First-principles data

Si: the Si(001) surface with 1 P and 1 H added, and 3 Si removed, structure 25076d; PBEsol; energy relative to the initial configuration -2.07 eV
SiO2: α-quartz with 1 O and 1 P added, and 1 Si removed, in charge state +1, structure 46b36d; PBEsol; energy relative to the initial configuration -2.32 eV